| Compound | Symmetry | Method | Remark | Result |
|---|---|---|---|---|
| monoclinic K3Ti2Br9 | P2_1, monoclinic | r2SCAN+U+rVV10 | elastically unstable | density 3.59 g cm⁻³ |
| tetragonal Mg2FeIr5B2 | P4/mbm, tetragonal | r2SCAN | - | unsigned on-site spin magnetic moment (Fe, w/ SOC) 3.24 Bohr magnetons |
| Y4Ga2O | I4/mmm | MACE-MPA-0 (machine-learned potential) | - | lowest optical-branch frequency at the BZ center (negative for an imaginary mode) 70.76 cm-1 |
| a-(Ta2O5)0.504(GeO2)0.496 | - | r2SCAN+rVV10 | a learned potential made the glass | average BEC of Ge 3.89 e; average BEC of O -2.25 e; average BEC of Ta 5.95 e |